Compound, Space group, Functional, Unscreened Drude plasma frequency ħω_p [eV], Lowest of the three principal unscreened plasma energies [eV], Lowest plasmon excitation energy [eV], Plasmonic figure of merit −ε′/ε″ at 633 nm, Solar-weighted absorptance of an optically thick sample [%], Daylight transmittance of a 10 nm film [%]
Ca3Pd4Si2, "C2/m, monoclinic", r²SCAN, 3.77, 2.07, 12.19, 0.24, 42, 37